{"compound": "IrRb3Cs2O6", "space_group": "C2/m", "method": "r2SCAN", "magnitude of the Ir spin magnetic moment with spin-orbit coupling [Bohr magnetons]": 0.70, "net spin moment with SOC [μB per formula unit]": 1.86}
{"compound": "NaNiPu2S4", "space_group": "Cmcm", "method": "r2SCAN", "magnitude of the Ni spin magnetic moment with spin-orbit coupling [Bohr magnetons]": 0.74, "magnitude of the Pu spin magnetic moment with spin-orbit coupling [Bohr magnetons]": 4.43, "net spin moment with SOC [μB per formula unit]": 8.71}
{"compound": "SnMoV2", "space_group": "P4/mmm", "method": "r2SCAN", "magnitude of the V spin magnetic moment with spin-orbit coupling [Bohr magnetons]": 0.40, "magnitude of the Mo spin magnetic moment with spin-orbit coupling [Bohr magnetons]": 0.18, "net spin moment with SOC [μB per formula unit]": 0.63}
{"compound": "SnCr2TlO8", "space_group": "C2/m", "method": "r2SCAN+U", "magnitude of the Cr spin magnetic moment with spin-orbit coupling [Bohr magnetons]": 0.43, "net spin moment with SOC [μB per formula unit]": 1.00}